Simulation summary

We ran r2SCAN on CaYIr4Ge4 (P4/mmm) and found that its g(E$_{F}$) is 0.31 per eV per atom.